Calculated properties

Task: estimate the r²SCAN with HSE06's shift result for glassy 36.1Ta2O5·35.4ZrO2·21.8TiO2·6.8GeO2 (remark: a learned potential made the glass).
Answer: calculated Tauc optical gap 4.627 eV and refractive index at a wavelength of 633 nm 2.135

Task: estimate the HSE06 hybrid DFT result for MgLiCuSnS4 (I-4) (under biaxial strain of +1% in the (001) plane).
Answer: cell length a 5.621 angstrom, c-axis length 10.93 angstrom, volumetric mass density 3.286 g cm⁻³, average nearest-neighbor distance ⟨d_NN⟩ 2.379 angstrom, min. Cu–1NN distance 2.346 angstrom and largest Cu–ligand distance in the first coordination shell 2.346 angstrom

Task: estimate the r2SCAN meta-GGA result for YMg7 (P-6m2).
Answer: electron occupation of the 4d subshell per yttrium atom 3.0 and band center ε_4d − E_F of occupied Y states -1.29 eV

Task: estimate the r²SCAN+rVV10 result for PbWO4(101) (scheelite type) with a Pd(111) overlayer (remark: this method failed a lab check: a work of adhesion's change between two substrates).
Answer: separation work 0.850 J m⁻², W_ad (capped at 2γ_metal) 0.852 J m⁻² and θ_c 123 deg